First-principles data

Within r²SCAN+rVV10, CsCaIBr2 (I4/mcm) is found to have a Ca NQCC (absolute value) of 1.43 MHz, a highest nuclear quadrupole resonance frequency of calcium of 0.306 MHz, an EFG tensor eigenvalue Vzz for I of 12.8 ×10²¹ V/m², an I quadrupolar asymmetry parameter ηQ of 0.00, an I NQCC (absolute value) of 212 MHz and a highest nuclear quadrupole resonance frequency of iodine of 63.7 MHz.